Task: estimate the r²SCAN result for Ru3Rh4P4 [P-6m2].
Answer: volume of the conventional unit cell 147.5 Å³ and number of atoms in the cell 11

Task: estimate the r²SCAN result for Cd4SSe3 [R3m].
Answer: volume of the conventional unit cell (hexagonal axes) 670.8 Å³, number of formula units Z 3 and volume per atom 27.95 Å³

Task: estimate the r²SCAN result for TaFeAl2 [Cm].
Answer: volume of the conventional unit cell 348.0 Å³, number of atoms in the cell 24 and volume per atom 14.50 Å³

Task: estimate the PBEsol result for Mg2ZnAsClI2 [Pm].
Answer: volume of the conventional unit cell 216.9 Å³, number of atoms in the cell 7 and volume per atom 30.98 Å³

Q: What does EAM (force field) give for Ti5W4Al [P4/mmm]?
A: The volume of the conventional unit cell (10 atoms) is 168.5 Å³.

Task: estimate the MS-PBEl result for Hf3Rh2Cu [P4/mmm].
Answer: volume of the conventional unit cell 101.1 Å³ and number of atoms in the cell 6

Task: estimate the MS-PBEl result for HfPd [P4/nmm].
Answer: volume of the conventional unit cell 71.78 Å³, number of formula units Z 2 and volume per atom 17.95 Å³

Task: estimate the r²SCAN result for LiMgAlH6 [P42nm].
Answer: volume of the conventional unit cell (18 atoms) 159.5 Å³ and volume per atom 8.860 Å³

Task: estimate the PBEsol result for CrSn2 [I4/mmm].
Answer: volume of the conventional unit cell 109.4 Å³ and number of atoms in the cell 6

Task: estimate the r²SCAN result for Cr2TaWO8 [P2].
Answer: volume of the conventional unit cell (Z = 1) 127.8 Å³ and volume per atom 10.65 Å³

Task: estimate the GFN1-xTB (tight binding) result for SiGe [Fmmm].
Answer: volume of the conventional unit cell 387.0 Å³ and number of formula units Z 8

Task: estimate the AM05 result for D019 Ti3In [P63/mmc].
Answer: volume of the conventional unit cell 139.8 Å³ and number of atoms in the cell 8

Q: What does PBEsol give for HfTiZr4Ga4 [P4/m]?
A: The volume of the conventional unit cell is 187.7 Å³ and the number of atoms in the cell is 10.

Task: estimate the PET-OMat-S (machine-learned potential) result for CoPd2Si6 [Immm].
Answer: volume of the conventional unit cell 268.9 Å³ and number of formula units Z 2

Task: estimate the SevenNet-0 (machine-learned potential) result for RbPH [P1] (remark: doubtful: it relaxed to a cell whose proportions differ from the given one's by over 8%).
Answer: volume of the conventional unit cell 180.7 Å³ and number of formula units Z 2

Q: What does r²SCAN give for CdAlSbS [R3m]?
A: The volume of the conventional unit cell (hexagonal axes) is 327.5 Å³ and the number of formula units Z is 3.

Q: What does r²SCAN give for LiCaHg [P-6m2]?
A: The volume of the conventional unit cell is 75.63 Å³ and the number of formula units Z is 1.

Task: estimate the LDA result for NaAg2NbS4 [I-42m].
Answer: volume of the conventional unit cell (Z = 2) 364.7 Å³

Q: What does PBE give for HgMnS2 [P3m1]?
A: The volume of the conventional unit cell is 196.7 Å³ and the number of atoms in the cell is 8.

Task: estimate the r2SCAN+rVV10 result for KGeAs [P63mc].
Answer: volume of the conventional unit cell (6 atoms) 160.6 Å³

Q: What does PET-OMat-S (machine-learned potential) give for MoNb5N6 [P-62m]?
A: The volume of the conventional unit cell is 129.1 Å³, the number of formula units Z is 1 and the volume per atom is 10.76 Å³.

Task: estimate the PW91 result for diamond-cubic Ge [Fd-3m].
Answer: volume of the conventional unit cell (8 atoms) 191.3 Å³

Q: What does r2SCAN+U give for Zn3Fe9(PO4)8 [P-1]?
A: The volume of the conventional unit cell is 600.6 Å³ and the number of formula units Z is 1.

Q: What does PBEsol give for TiSe2 [I-42d]?
A: The volume of the conventional unit cell is 323.3 Å³ and the number of formula units Z is 4.

Q: What does r2SCAN+U give for FeVF6 [R-3]?
A: The volume of the conventional unit cell (hexagonal axes) is 300.2 Å³ and the number of atoms in the cell is 24.

Task: estimate the r²SCAN result for Ta4W2Mo3 [P-3m1].
Answer: volume of the conventional unit cell (Z = 1) 149.4 Å³

Q: What does HSE06 give for TiAl5 [Amm2]?
A: The volume of the conventional unit cell is 193.2 Å³ and the number of atoms in the cell is 12.

Q: What does PBEsol give for Sr4In2Cu6Sn3Ge5 [Fmm2]?
A: The volume of the conventional unit cell is 1646 Å³, the number of atoms in the cell is 80 and the volume per atom is 20.57 Å³.

Q: What does PET-OMat-S (machine-learned potential) give for Ga3Al2AsP4 [Imm2]?
A: The volume of the conventional unit cell (20 atoms) is 428.0 Å³.

Q: What does PBE give for LiAuTe [Fddd]?
A: The volume of the conventional unit cell (Z = 16) is 1293 Å³.

Q: What does r²SCAN give for MgZr2In [Fmmm]?
A: The volume of the conventional unit cell is 349.2 Å³, the number of atoms in the cell is 16 and the volume per atom is 21.82 Å³.

Q: What does r²SCAN give for Ca2NiRhN2 [Pmmm]?
A: The volume of the conventional unit cell (Z = 1) is 92.70 Å³.